First-principles data

In2AlGaTe3Se (space group Cm) by LDA (remark: doubtful: it includes the strain energy of another functional's geometry) -> ΔE_mix vs. Cm In₂AlGaSe₄ and Cm In₂AlGaTe₄ -2.896 meV atom⁻¹